Computed values

Within HSE06, sodium lead bromide (Na2PbBr4) (C2/m) is found to have a mean distance from the Na site to its 7 nearest neighbours of 3.237 Å.